Calculated properties

HSE06 hybrid DFT predicts that Cs2PoBr2Cl4 (I4/mmm, No. 139) has a calculated smallest valence-to-conduction band separation at the same k-point of 3.90 eV, a calculated band gap in the presence of spin-orbit coupling of 2.53 eV and a calculated smallest same-k valence-to-conduction gap with SOC of 2.96 eV.
r2SCAN meta-GGA predicts that Sr8In2Ga (C2/m, No. 12) has an unscreened plasma frequency of 1.28 eV, an RMS Fermi velocity of 3.11 ×10⁵ m/s, an electrical resistivity times electron MFP of 101 ×10⁻¹⁶ Ω m², a minimum plasma energy ħω_p of 0.89 eV, a largest principal value of ω_p of 1.58 eV and a resistivity × MFP along the best axis of 69.2 ×10⁻¹⁶ Ω m².
r2SCAN meta-GGA predicts that magnesium hafnate (R-3, No. 148) (T = 300 K) has a wavenumber below which modes carry 50% of the heat in a polycrystal with 100 nm grains of 81 cm-1 and a wavenumber below which modes carry 90% of the heat in a polycrystal with 100 nm grains of 273 cm-1.
HSE06 hybrid DFT predicts that Cu2SiSe3 (Imm2, No. 44) has a wavenumber of the lowest-lying optical phonon at the Brillouin zone centre (negative if imaginary) of 53.95 cm-1.
r2SCAN with HSE06 band edges gives Mg_La in LaBiCu2O2S2 (P4mm, No. 99) (in the growth regime where the defect forms most readily) a formation energy E_f of the defect with charge 0 for a Fermi level at the top of the valence band of 1.27 eV and a formation energy E_f of the defect with charge -1 for a Fermi level at the top of the valence band of 1.29 eV.
HSE06 hybrid DFT gives Bi3MnO6 (Cmc21) a largest sphere-integrated Mn moment magnitude of 3.26 μB.
DFT-LDA predicts that Mg substituting for Co in Heusler FeCo2Ge (Fm-3m) (12.5% Mg) has an electronic density of states near the Fermi level (within about 0.4 eV) of 1.189 states/eV per atom, a spin polarisation near the Fermi level of -62.26 %, a total spin magnetic moment of the cell of 18.19 μB and a max. atomic spin moment m_s of 2.514 μB.
r2SCAN meta-GGA gives Ni2Pt4Cu5 (P2/m, No. 10) a 3d-projected local density of states at the Fermi level per eV per nickel atom of 1.07, a 5d-projected local density of states at the Fermi level per eV per platinum atom of 0.60 and a 3d-projected local density of states at the Fermi level per eV per copper atom of 0.20.
r2SCAN meta-GGA predicts that CaZr4Rh5 (P4/mmm, No. 123) has an unscreened plasma frequency of 4.51 eV, an RMS Fermi velocity of 4.62 ×10⁵ m/s, an electrical resistivity times electron MFP of 11.8 ×10⁻¹⁶ Ω m², a minimum plasma energy ħω_p of 4.26 eV, a largest principal value of ω_p of 4.63 eV and a resistivity × MFP along the best axis of 10.7 ×10⁻¹⁶ Ω m².
optB86b-vdW gives Cu2ZnGeTe4 (I-42m, No. 121) a calculated largest gap near E_F of 0.217 eV and a calculated HOMO-LUMO energy gap ΔE_HL of 0.000 eV.
MACE-MPA-0 (machine-learned potential) gives strontium orthosilicate (I4/mmm, No. 139) a mean atomic volume of 12.4 Å3/atom.
r2SCAN + SOC predicts that Ni5Pt4Au (P4/mmm, No. 123) has a spin contribution to the magnetization of 0.51 T.